[DFT (r2SCAN)] TiTa5C3 (C2/m): density of states at the Fermi level = 0.42 per eV per atom
[r2SCAN+rVV10] AsS3Te3Y8 (R-3m): density of states at the Fermi level = 0.34 per eV per atom
[DFT (r2SCAN)] Cu7PtZn4 (P-1): density of states at the Fermi level = 0.30 per eV per atom
[DFT (r2SCAN)] AgAl3Ge4La2 (P-4m2): density of states at the Fermi level = 0.31 per eV per atom